DFT results

[PET-OMAD-S+D3(BJ) (machine-learned potential)] O2 Si1 (P213, cubic): unit-cell volume (Z = 8) = 341.5 Å³, volume per atom = 14.23 Å³
[r2SCAN+U] KLiPuCl6 (potassium lithium plutonium chloride) (P-31c, trigonal): cell volume V = 537.8 Å³, number of atoms in the cell = 18
[PBE] GeSi7 (Pm): conventional cell volume = 166.3 Å³, number of atoms in the cell = 8
[r2SCAN] As1 Cs1 Ge5 La12 O13 Zn6 (Pm, monoclinic): volume of the unit cell (Z = 2) = 1504 Å³, volume per atom = 19.79 Å³